G₀W₀@r²SCAN (with r²SCAN's spin-orbit coupling added) predicts that Si₃As₄ [P4̄3m] has a computed direct QP gap (G₀W₀+SOC) of 1.14 eV and a computed G0W0+SOC direct–fundamental gap difference of 0.02 eV. G₀W₀@r²SCAN (with r²SCAN's spin-orbit coupling added) gives Ge₂N₃H [Cmc2₁] a computed direct QP gap (G₀W₀+SOC) of 5.22 eV and a computed G0W0+SOC direct–fundamental gap difference of 0.18 eV. G₀W₀@r²SCAN (with r²SCAN's spin-orbit coupling added) gives SrAuO2 [C2/m] a computed direct QP gap (G₀W₀+SOC) of 3.33 eV and a computed G0W0+SOC direct–fundamental gap difference of 0.20 eV. G₀W₀@r²SCAN (with r²SCAN's spin-orbit coupling added) predicts that Pb₃TiO₆ [Cmc2₁] has a computed direct QP gap (G₀W₀+SOC) of 2.38 eV and a computed G0W0+SOC direct–fundamental gap difference of 0.18 eV. G₀W₀@r²SCAN (with r²SCAN's spin-orbit coupling added) gives Mg₄Te₃S [Pmm2] a computed direct QP gap (G₀W₀+SOC) of 3.44 eV and a computed G0W0+SOC direct–fundamental gap difference of 0.00 eV. G₀W₀@r²SCAN (with r²SCAN's spin-orbit coupling added) gives GeSi₃ [P4̄m2] a computed direct QP gap (G₀W₀+SOC) of 1.31 eV and a computed G0W0+SOC direct–fundamental gap difference of 0.28 eV. G₀W₀@r²SCAN gives CaSiF₆ [R3̄] a computed direct QP gap (G₀W₀+SOC) of 13.42 eV and a computed G0W0+SOC direct–fundamental gap difference of 0.14 eV. G₀W₀@r²SCAN (with r²SCAN's spin-orbit coupling added) gives Fr2PtSb2 [Cmcm] a computed direct QP gap (G₀W₀+SOC) of 1.31 eV and a computed G0W0+SOC direct–fundamental gap difference of 0.06 eV. G₀W₀@r²SCAN (with r²SCAN's spin-orbit coupling added) predicts that CsNbSBr₄ [C2] has a computed direct QP gap (G₀W₀+SOC) of 3.53 eV and a computed G0W0+SOC direct–fundamental gap difference of 0.15 eV. G₀W₀@r²SCAN (with r²SCAN's spin-orbit coupling added) predicts that LiAlSe₂ [I4̄2d] has a computed direct QP gap (G₀W₀+SOC) of 4.81 eV and a computed G0W0+SOC direct–fundamental gap difference of 0.00 eV. G₀W₀@r²SCAN (with r²SCAN's spin-orbit coupling added) predicts that In₂SeS [P6̄m2] has a computed direct QP gap (G₀W₀+SOC) of 1.57 eV and a computed G0W0+SOC direct–fundamental gap difference of 0.00 eV.